First-principles data

Na6WP4 in No. 186 by r²SCAN+SOC (remark: The undoped crystal's own electrons and holes change the coefficient by 10 μV/K or more up to 10¹⁸ per cm³ at 900 K, and the second set's often at heavier doping and lower temperature too. Those values hang on the gap, and on giving electrons and holes the same relaxation time. r2SCAN usually makes a gap too narrow. HSE06 gives these bands a gap of 1.80 eV) → undoped electrical conductivity over relaxation time at 900 K 0.0019 ×10¹⁸ per Ω m s